Calculated properties

We ran r2SCAN+rVV10 on InTe (C2/m) and found that its cell volume V (Z = 4) is 287.4 Å³.
We ran vdW-DF-cx on TlLuSe2 (R-3m) and found that its unit cell volume (hexagonal axes, Z = 3) is 325.0 Å³.
When Co2Ni8Zn (C2/m) is calculated with r2SCAN meta-GGA, the conventional cell volume is 236.3 Å³, the number of atoms in the cell is 22 and the volume per atom is 10.74 Å³.
When InRh2Si (P4/mmm) is calculated with r2SCAN meta-GGA, the volume of the unit cell (Z = 1) is 58.44 Å³.
When MgTi3Ir2NiIn2 (Amm2) is calculated with r2SCAN meta-GGA, the unit-cell volume is 292.9 Å³ and the number of atoms in the cell is 18.
We ran HSE06 hybrid DFT on Nb4Mo (R-3m) and found that its volume of the unit cell (hexagonal axes) is 258.9 Å³ and its number of formula units Z is 3.
When O3-LiTiS2 is calculated with MACE-MPA-0 (machine-learned potential), the unit cell volume (hexagonal axes, Z = 3) is 194.4 Å³.
We ran r2SCAN meta-GGA on Th4Ge3 (I-43d) and found that its unit cell volume is 756.3 Å³ and its number of formula units Z is 4.
When BaBi4O6Cl2 (I4/mmm) is calculated with r2SCAN+rVV10, the cell volume is 485.7 Å³ and the number of atoms in the cell is 26.
When Rh2PdZn3 (P4/mmm) is calculated with optB86b-vdW, the unit-cell volume is 81.88 Å³ and the number of atoms in the cell is 6.
When ZnSnO2 (I4mm) is calculated with DFT-LDA, the unit cell volume (Z = 2) is 123.4 Å³ and the volume per atom is 15.43 Å³.
When Sc2AgZn (Cmcm) is calculated with HSE06 hybrid DFT, the volume of the conventional unit cell (Z = 4) is 313.6 Å³ and the volume per atom is 19.60 Å³.
We ran r2SCAN+SOC on La4ZnAg5 (Amm2) and found that its cell volume (20 atoms) is 519.3 Å³.
We ran r2SCAN+rVV10 on La3Au3Sb4 (I-43d) and found that its unit-cell volume is 1052 Å³ and its number of formula units Z is 4.
When InGaAsBi (Pmm2) is calculated with DFT (PBE), the cell volume is 125.9 Å³, the number of formula units Z is 1 and the volume per atom is 31.47 Å³.
When Sb2O5 (P21/c) is calculated with r2SCAN+rVV10, the conventional cell volume is 158.5 Å³ and the number of formula units Z is 2.
We ran DFT (PBEsol) on Ga3AlP2Sb2 (P3m1) and found that its volume of the conventional unit cell is 194.4 Å³ and its number of formula units Z is 1.
When GaB4P5 (R3m) is calculated with PET-OMat-S (machine-learned potential), the unit cell volume (hexagonal axes) is 397.8 Å³ and the number of formula units Z is 3.
We ran DFT (PBE) on CrB-type NbB and found that its unit cell volume (Z = 4) is 91.65 Å³.
We ran HSE06 hybrid DFT on Cs2LiTaO4 (Cmc21) and found that its volume of the conventional unit cell is 669.8 Å³ and its number of atoms in the cell is 32.
When SbPSe3 (P2_1/m) is calculated with r2SCAN meta-GGA, the unit cell volume (10 atoms) is 270.1 Å³ and the volume per atom is 27.01 Å³.
When EuMgCdP2 (P3m1) is calculated with r2SCAN meta-GGA, the conventional cell volume (Z = 1) is 113.5 Å³.
When Sr2MgCu6Zn (C2/m) is calculated with r2SCAN meta-GGA, the volume of the conventional unit cell is 396.0 Å³ and the number of formula units Z is 2.
When Li5Mg (P-6m2) is calculated with MEAM (force field), the unit cell volume is 128.5 Å³, the number of formula units Z is 1 and the volume per atom is 21.41 Å³.
We ran r2SCAN meta-GGA on Ta3Nb3C2P4 (P-3m1) and found that its volume of the unit cell is 174.7 Å³ and its number of formula units Z is 1.
When Hf3ScZn2Al6 (R3m) is calculated with r2SCAN meta-GGA, the volume of the conventional unit cell (hexagonal axes, 36 atoms) is 608.7 Å³.
When Cd3MgO4 (Pmmm) is calculated with DFT (PBEsol), the unit cell volume (8 atoms) is 97.24 Å³ and the volume per atom is 12.15 Å³.
When TiV2Ni4Pt3 (Cm) is calculated with r2SCAN meta-GGA, the volume of the unit cell (20 atoms) is 257.6 Å³ and the volume per atom is 12.88 Å³.
We ran r2SCAN meta-GGA on Y3O3TeI (P4/nmm) and found that its volume of the conventional unit cell (16 atoms) is 339.7 Å³ and its volume per atom is 21.23 Å³.
When Ba2ScSnO6 (Fm-3m) is calculated with DFT (PBEsol), the unit-cell volume (Z = 4) is 568.9 Å³.
We ran DFT (PBE) on Y4PTe3 (Pm-3m) and found that its unit cell volume (Z = 1) is 221.5 Å³.
We ran DFT-LDA on double perovskite Ba2NiWO6 and found that its cell volume V is 496.4 Å³, its number of atoms in the cell is 40 and its volume per atom is 12.41 Å³.